NiO<sub>4</sub>TiZn (Imma, #74) by r2SCAN+U => minimum titanium–oxygen bond distance d<sub>min</sub> 1.94 Å, minimum zinc–oxygen bond distance d<sub>min</sub> 1.95 Å, minimum nickel–oxygen bond distance d<sub>min</sub> 2.05 Å